r2SCAN+U run on orthorhombic magnesium cobalt oxide Mg3CoO4 (#65) finished: unit-cell volume (16 atoms) = 150.2 Å³, volume per atom = 9.390 Å³
GGA-PBE run on In3Na5O4 (C2/m) finished: volume of the conventional unit cell (24 atoms) = 449.1 Å³, volume per atom = 18.71 Å³
PET-OMat-S (machine-learned potential) run on monoclinic TaTi3Cu6Ga2 intermetallic (#8) finished: cell volume (Z = 2) = 343.0 Å³
r2SCAN+rVV10 run on triclinic Bi2S6O21 (#2) finished: unit cell volume = 755.7 Å³, number of formula units Z = 2
r²SCAN run on Ti3GaAlC2 (P3m1) finished: unit cell volume = 95.48 Å³, number of formula units Z = 1
HSE06 run on cubic K3SeO4F (#215) finished: unit cell volume = 172.3 Å³, number of atoms in the cell = 9
GGA-PBEsol run on orthorhombic Sr3BaHF7 (#38) finished: unit cell volume (24 atoms) = 403.8 Å³
MS2 run on cubic W (#229) finished: unit cell volume (2 atoms) = 31.22 Å³, volume per atom = 15.61 Å³
r²SCAN run on hcp Mg (#194) finished: unit cell volume (2 atoms) = 44.85 Å³, volume per atom = 22.43 Å³
r²SCAN run on Cu2ZrO3 (P1) finished: cell volume = 1039 Å³, number of atoms in the cell = 78
LDA run on trigonal Ta2GeSeTe (#156) finished: unit cell volume (Z = 1) = 105.5 Å³
GGA-PBEsol run on tetragonal uranium molybdenum tungsten nitride U2MoWN8 (#139) finished: cell volume (24 atoms) = 257.2 Å³
optB88-vdW run on tetragonal uranium silver silicide UAg2Si2 (#139) finished: unit cell volume (10 atoms) = 185.8 Å³
r²SCAN run on trigonal Fe2Co3Al intermetallic (#164) finished: cell volume V (Z = 1) = 68.40 Å³
r²SCAN run on EuNbO4 (R-3m) finished: unit cell volume (hexagonal axes, 18 atoms) = 209.0 Å³
r2SCAN+rVV10 run on trigonal NaFeO6Cl (#149) finished: unit cell volume = 95.40 Å³, number of formula units Z = 1
GGA-PBEsol run on tetragonal vanadium cobalt germanide VCoGe2 (#129) finished: unit cell volume = 105.8 Å³, number of atoms in the cell = 8, volume per atom = 13.23 Å³
GGA-PBEsol run on Ba2CaMnO6 (Fm-3m) finished: unit cell volume = 538.5 Å³, number of formula units Z = 4
GGA-PBE run on orthorhombic cesium gold uranium telluride CsAuUTe3 (#63) finished: volume of the unit cell (24 atoms) = 884.6 Å³, volume per atom = 36.86 Å³
PET-OMat-S (machine-learned potential) run on rhombohedral cadmium magnesium telluride CdMgTe2 (#160) finished: volume of the unit cell (hexagonal axes) = 425.1 Å³, number of formula units Z = 3
r²SCAN run on orthorhombic tantalum niobium phosphide Ta2NbP (#63) finished: cell volume V (16 atoms) = 262.6 Å³, volume per atom = 16.41 Å³
SevenNet-l3i5 (machine-learned potential) run on Bi4PO4I (C2/m) finished: volume of the unit cell = 409.3 Å³, number of formula units Z = 2
PET-OMAD-S (machine-learned potential) run on face-centered cubic K finished: unit-cell volume = 284.2 Å³, number of atoms in the cell = 4
r²SCAN run on tetragonal SrCuPdGa2 intermetallic (#119) finished: unit cell volume = 196.8 Å³, number of atoms in the cell = 10
r²SCAN run on orthorhombic W2RuAl intermetallic (#65) finished: volume of the conventional unit cell (Z = 2) = 119.6 Å³
r2SCAN+D4 run on In2AlGaP2Sb2 (Pm) finished: volume of the unit cell = 215.1 Å³, number of formula units Z = 1
MACE-MPA-0 (machine-learned potential) run on monoclinic barium strontium magnesium telluride BaSr2MgTe4 (#10) finished: cell volume V (Z = 1) = 294.2 Å³
GGA-PBEsol run on monoclinic Y2ZrC2N (#12) finished: unit cell volume (24 atoms) = 341.6 Å³, volume per atom = 14.23 Å³
r²SCAN run on hexagonal rubidium actinium sulfide RbAcS2 (#194) finished: cell volume V = 265.1 Å³, number of atoms in the cell = 8
RPBE run on trigonal GaInAsN (#156) finished: unit cell volume (Z = 1) = 81.37 Å³
SevenNet-l3i5 (machine-learned potential) run on monoclinic Ta2NbC2N (#8) finished: cell volume V = 276.9 Å³, number of atoms in the cell = 24, volume per atom = 11.54 Å³
r2SCAN+rVV10 run on Ba3In2Se6 (C2/c) finished: unit cell volume (44 atoms) = 1396 Å³